{"compound": "Ta2MoN3", "space_group": "R32", "method": "RPBE", "unit-cell volume (hexagonal axes) [Å³]": 194.3, "number of atoms in the cell": 18, "volume per atom [Å³]": 10.80}
{"compound": "marcasite-type RuAs2", "space_group": "Pnnm", "method": "PET-OMAD-S (machine-learned potential)", "unit cell volume [Å³]": 99.66, "number of formula units Z": 2}
{"compound": "Sc3Te4", "space_group": "C2/m, #12", "method": "PBEsol", "cell volume V (Z = 2) [Å³]": 385.0}
{"compound": "CsTiCl3", "space_group": "Pm-3m", "method": "SevenNet-l3i5 (machine-learned potential)", "remark": "not the ground state", "unit cell volume (Z = 1) [Å³]": 131.4, "volume per atom [Å³]": 26.28}
{"compound": "C2H2N3Cl", "space_group": "Cmc21, #36", "method": "r2SCAN+D4", "unit cell volume [Å³]": 425.0, "number of formula units Z": 4}
{"compound": "RePt2", "space_group": "Cmcm", "method": "HSE06", "unit cell volume [Å³]": 176.9, "number of formula units Z": 4, "volume per atom [Å³]": 14.74}
{"compound": "Ti2AlN MAX phase", "method": "HSE06", "conventional cell volume [Å³]": 103.2, "number of formula units Z": 2, "volume per atom [Å³]": 12.90}
{"compound": "chalcopyrite CdGeAs2", "method": "SevenNet-l3i5 (machine-learned potential)", "unit-cell volume [Å³]": 422.1, "number of atoms in the cell": 16}
{"compound": "Sn2Si4C3Ge3", "space_group": "Cm", "method": "PBEsol", "cell volume V [Å³]": 406.7, "number of atoms in the cell": 24}
{"compound": "ordered SnSe0.8Te0.2", "space_group": "C2/m, #12", "method": "PBEsol", "volume of the unit cell (20 atoms) [Å³]": 542.0}
{"compound": "ordered Ta0.5Nb0.5N", "space_group": "P-6m2, #187", "method": "PBE", "unit cell volume [Å³]": 43.81, "number of atoms in the cell": 4, "volume per atom [Å³]": 10.95}
{"compound": "W3Fe", "space_group": "R-3m, #166", "method": "HSE06", "cell volume (hexagonal axes) [Å³]": 180.8, "number of atoms in the cell": 12, "volume per atom [Å³]": 15.06}
{"compound": "MgLa2ZrO6", "space_group": "R-3", "method": "r2SCAN", "conventional cell volume (hexagonal axes, 30 atoms) [Å³]": 395.6}
{"compound": "B2 ScAg", "space_group": "Pm-3m, #221", "method": "r2SCAN", "volume of the conventional unit cell [Å³]": 39.89, "number of formula units Z": 1}
{"compound": "SrNi2Si", "space_group": "Pmmn, #59", "method": "HSE06", "volume of the unit cell (Z = 2) [Å³]": 146.0}
{"compound": "ordered ZnSe0.4Te0.6", "space_group": "R3m, #160", "method": "Stillinger-Weber (force field)", "volume of the unit cell (hexagonal axes) [Å³]": 782.6, "number of atoms in the cell": 30}
{"compound": "SiC3", "space_group": "P-4m2, #115", "method": "PBE", "conventional cell volume [Å³]": 32.32, "number of atoms in the cell": 4}
{"compound": "cubic Ba2YTaO6", "method": "PBE", "unit cell volume [Å³]": 617.7, "number of atoms in the cell": 40}
{"compound": "BaMgI4", "space_group": "I41/a, #88", "method": "r2SCAN+rVV10", "cell volume V (Z = 4) [Å³]": 1005}
{"compound": "In5GaAs6", "space_group": "P31m, #157", "method": "rev-vdW-DF2", "unit cell volume [Å³]": 336.7, "number of atoms in the cell": 12}
{"compound": "CsCl-type PdIn", "method": "r2SCAN", "unit-cell volume (2 atoms) [Å³]": 35.00, "volume per atom [Å³]": 17.50}
{"compound": "Ni3RhAs2", "space_group": "P4mm", "method": "r2SCAN", "cell volume [Å³]": 77.04, "number of formula units Z": 1}
{"compound": "rutile-type ZrO2", "space_group": "P42/mnm", "method": "r2SCAN+rVV10", "volume of the conventional unit cell [Å³]": 76.74, "number of formula units Z": 2}
{"compound": "zinc-blende InSb", "space_group": "F-43m, #216", "method": "LDA", "volume of the conventional unit cell (Z = 4) [Å³]": 268.4}
{"compound": "C8H6Se2", "space_group": "P21/c, #14", "method": "rVV10", "volume of the conventional unit cell (32 atoms) [Å³]": 384.8}
{"compound": "KCN", "space_group": "Pmmn, #59", "method": "PBE", "volume of the unit cell (Z = 2) [Å³]": 141.7}
{"compound": "Zr3FeN", "space_group": "Cmcm", "method": "PBEsol", "cell volume (Z = 4) [Å³]": 311.8}
{"compound": "LiNaAl2S4", "space_group": "I-4, #82", "method": "TM", "conventional cell volume [Å³]": 333.3, "number of atoms in the cell": 16, "volume per atom [Å³]": 20.83}
{"compound": "Ni9Ga3C", "space_group": "P4/mmm, #123", "method": "MACE-MPA-0 (machine-learned potential)", "unit cell volume (13 atoms) [Å³]": 146.0}
{"compound": "rock-salt NbC", "space_group": "Fm-3m, #225", "method": "LDA", "cell volume V (8 atoms) [Å³]": 86.67, "volume per atom [Å³]": 10.83}
{"compound": "PtPd3Te2Se6", "space_group": "P1", "method": "PBEsol", "volume of the conventional unit cell [Å³]": 246.5, "number of formula units Z": 1}
{"compound": "bcc Mo", "method": "PBEsol", "unit cell volume (2 atoms) [Å³]": 30.68, "volume per atom [Å³]": 15.34}